DFT results

r2SCAN+U run on MnIn2F6 (P-1) finished: cell volume V (9 atoms) = 124.6 Å³, volume per atom = 13.85 Å³
r2SCAN+U run on VO (P-6m2) finished: cell volume = 19.66 Å³, number of atoms in the cell = 2